Simulation summary

| Formula | Space group | Functional | Result |
|---|---|---|---|
| Mg2CoCr3S8 | R-3m | r2SCAN + SOC | magnetic anisotropy constant -0.15 MJ/m³; magnetic anisotropy energy -0.081 meV per magnetic atom |
| FeTi4 | I4/mmm | r2SCAN + SOC | magnetic anisotropy constant 0.0063 MJ/m³; magnetic anisotropy energy 0.0015 meV per magnetic atom |
| TaMnNiO6 | P4_2nm | r2SCAN + SOC | magnetic anisotropy constant -0.29 MJ/m³; magnetic anisotropy energy -0.083 meV per magnetic atom; spin magnetisation 0.51 T |
| ScFe2F9 | P-3m1 | r2SCAN + SOC | magnetic anisotropy constant -0.040 MJ/m³; magnetic anisotropy energy -0.023 meV per magnetic atom |
| ZnCo2Ti | P4/mmm | r2SCAN + SOC | magnetic anisotropy constant -0.39 MJ/m³; magnetic anisotropy energy -0.061 meV per magnetic atom |
| IrMnYGe2 | I-4m2 | r2SCAN + SOC | magnetic anisotropy constant 1.94 MJ/m³ |
| MnBaF6 | R-3m | r2SCAN + SOC | magnetic anisotropy constant -0.072 MJ/m³; magnetic anisotropy energy -0.049 meV per magnetic atom; spin magnetisation 0.32 T |
| IrRu5Cr2 | Amm2 | r2SCAN + SOC | magnetic anisotropy constant 2.09 MJ/m³; magnetic anisotropy energy 0.70 meV per magnetic atom; spin magnetisation 0.18 T |